[OFR2] Pb2CaBiBr2Cl (space group P4/mmm): volume of the conventional unit cell = 237.0 Å³, number of atoms in the cell = 7
[DFT-r2SCAN] intermetallic NiPdSn4 (space group P4/mmm): volume of the unit cell = 128.4 Å³, number of formula units Z = 1
[DFT-r2SCAN] intermetallic MnInCd (space group Pmmm): cell volume = 135.1 Å³, number of formula units Z = 2
[PET-MAD-S 1.6+D3(BJ) (machine-learned potential)] LaAlTeSe (space group Pm): unit cell volume = 328.6 Å³, number of atoms in the cell = 12
[PET-OMat-S+D3(BJ) (machine-learned potential)] In3Ga4As7 (space group R3m): cell volume V (hexagonal axes) = 1066 Å³, number of atoms in the cell = 42, volume per atom = 25.37 Å³
[DFT-HSE06] magnesium yttrium oxide (MgY3O) (space group Pmmm): cell volume (5 atoms) = 117.1 Å³
[DFT-r2SCAN] lithium silver oxide (LiAgO2) (space group Pmna): conventional cell volume = 91.87 Å³, number of atoms in the cell = 8, volume per atom = 11.48 Å³
[DFT-r2SCAN] yttrium cobalt silicide (YCo4Si) (space group Cmmm): conventional cell volume = 167.3 Å³, number of atoms in the cell = 12
[r2SCAN+rVV10] InBi (space group F-43m): volume of the conventional unit cell = 302.7 Å³, number of atoms in the cell = 8
[DFT-HSE06] SnZn3SSe3 (space group P3m1): conventional cell volume = 201.9 Å³, number of formula units Z = 1
[r2SCAN+D3(BJ)] PbSb2O6-type CaSb2O6: conventional cell volume (Z = 1) = 119.0 Å³, volume per atom = 13.22 Å³
[DFT (LDA)] bismuth aluminum oxide (Bi3AlO6) (space group R3): unit cell volume (hexagonal axes, 30 atoms) = 415.6 Å³, volume per atom = 13.85 Å³
[DFT-PBEsol] InAlSb2 (space group R3m): volume of the conventional unit cell (hexagonal axes, 12 atoms) = 381.5 Å³
[GFN1-xTB (tight binding)] CV2 (space group P-3m1): unit cell volume = 32.44 Å³, number of formula units Z = 1
[DFT (LDA)] HfSnSe2Te2 (space group P3m1): cell volume V (6 atoms) = 160.8 Å³
[EAM (force field)] intermetallic WNi2 (space group P6/mmm): volume of the unit cell = 38.97 Å³, number of atoms in the cell = 3
[DFT-r2SCAN] SnHg2F6 (space group P-62m): unit cell volume = 144.8 Å³, number of formula units Z = 1
[DFT-PBE] Cu2Ni (space group I4/mmm): cell volume (Z = 2) = 69.14 Å³
[DFT-r2SCAN] intermetallic Sr2Ag2Al (space group Immm): unit-cell volume = 271.7 Å³, number of formula units Z = 2, volume per atom = 27.17 Å³
[r2SCAN+U] ordered Hf0.5Ti0.5O2 (space group P2/c): cell volume V (12 atoms) = 126.1 Å³
[optB88-vdW] beta-TaRu: unit cell volume (Z = 1) = 31.97 Å³
[DFT-PBEsol] strontium hafnium vanadium oxide (Sr3HfVO7) (space group I4mm): volume of the unit cell = 321.9 Å³, number of atoms in the cell = 24, volume per atom = 13.41 Å³
[MACE-MPA-0 (machine-learned potential)] Ag5PS4I2 (space group Amm2): unit-cell volume = 617.2 Å³, number of atoms in the cell = 24
[r2SCAN+rVV10] Ca2SiS4 (space group Pnma): unit cell volume (Z = 4) = 681.5 Å³